Calculated properties

HSE06 run on PtAuAs2 (P-3m1, no. 164) finished: calculated band gap Eg = 0.00 eV
HSE06 run on CsHg2F5 (Immm, no. 71) finished: calculated band gap Eg = 3.25 eV
HSE06 run on LiCoUS3 (P21/m) finished: calculated band gap Eg = 1.04 eV
r²SCAN run on Fe2Rh3Zn (P4/mmm, no. 123) finished: calculated band gap Eg = 0.00 eV
PBEsol run on Sc2Zr2O7(010) surface (C2/m, no. 12), 8.9 Å slab finished: calculated band gap Eg = 3.94 eV
HSE06 run on RbH2ICl8 (P-1, no. 2) finished: calculated band gap Eg = 3.22 eV
HSE06 run on CaMo3O(PO4)3 (P21/m) finished: calculated band gap Eg = 2.16 eV
HSE06 run on C14H14MnN10 (P-1) finished: calculated band gap Eg = 2.33 eV
TASK run on NaLaSe2(10-10) surface (R-3m, no. 166), 12.5 Å slab finished: calculated band gap Eg = 3.03 eV
DD-r2SCANH with spin-orbit coupling run on InNbMoO7 (P-3, no. 147) finished: calculated band gap Eg = 4.37 eV
HISS run on Zr4CuNi (I422, no. 97) finished: calculated band gap Eg = 0.00 eV
HSE06 run on Rb2PH (Pnma, no. 62) finished: calculated band gap Eg = 1.90 eV
HSE06+D3(BJ) run on SiSSe (Ima2, no. 46) finished: calculated band gap Eg = 3.24 eV
vdW-DF2 run on CsBiGeS4 (P21/c, no. 14) finished: calculated band gap Eg = 1.86 eV; vs experimental value: CsBiGeS4 (monoclinic): band gap = 2.28 eV
r2SCAN+rVV10 run on C28H28N2Ni2O14 (P-1, no. 2) finished: calculated band gap Eg = 2.43 eV
PBEsol run on MgIn2SnAs4 (I-42m, no. 121), pressure: 2 GPa finished: calculated band gap Eg = 0.28 eV